DFT results

Within PBEsol, CrPtPd6 (space group No. 123) is found to have a unit cell volume (Z = 1) of 115.1 Å³.
Within PBEsol, FeRhCu (space group No. 129) is found to have a unit-cell volume of 72.73 Å³, a number of formula units Z of 2 and a volume per atom of 12.12 Å³.
Within MACE-MPA-0+D3(BJ) (machine-learned potential), HfZrS4 (space group Pc) is found to have a conventional cell volume of 230.7 Å³ and a number of atoms in the cell of 12.
ordered La2Sn0.5Si0.5Ge2 (space group No. 83) was studied in r²SCAN, where its cell volume V (10 atoms) equals 255.0 Å³ and its volume per atom equals 25.50 Å³.
TiZnAl2 (space group No. 123) was studied in r²SCAN, where its unit cell volume equals 60.16 Å³, its number of formula units Z equals 1 and its volume per atom equals 15.04 Å³.
Within r2SCAN+D4, Ta2W2O11 (space group R-3m) is found to have a cell volume V (hexagonal axes, 45 atoms) of 698.9 Å³.
Within HSE06, cubic antiperovskite Na3OCl is found to have a volume of the unit cell of 90.15 Å³, a number of formula units Z of 1 and a volume per atom of 18.03 Å³.
Within PBEsol, SiSn (space group No. 186) is found to have a conventional cell volume of 107.4 Å³, a number of formula units Z of 2 and a volume per atom of 26.86 Å³.
Within PBEsol, Nb2Cr3Mo (space group No. 166) is found to have a unit cell volume (hexagonal axes, Z = 3) of 258.1 Å³ and a volume per atom of 14.34 Å³.
Within r2SCAN+rVV10, Ba2Si2Te5 (space group Pna21) is found to have a unit cell volume (36 atoms) of 1212 Å³ and a volume per atom of 33.68 Å³.
CaYMgNbO6 (space group No. 4) was studied in r²SCAN, where its cell volume equals 235.6 Å³ and its number of atoms in the cell equals 20.
Sr2SnPbSi (space group Pm) was studied in HSE12s, where its volume of the unit cell equals 157.9 Å³ and its number of atoms in the cell equals 5.
Within MS2, ZrWSi4 (space group F222) is found to have a cell volume of 355.4 Å³ and a number of atoms in the cell of 24.
RbBiGeS4 (space group No. 14) was studied in optB88-vdW, where its unit cell volume equals 765.8 Å³, its number of formula units Z equals 4 and its volume per atom equals 27.35 Å³.
Within r²SCAN, Ag3F2 (space group No. 12) is found to have a volume of the unit cell (20 atoms) of 322.0 Å³.
Within HSE06, Mg2VO4 (space group C2/m) is found to have a unit cell volume (14 atoms) of 157.9 Å³.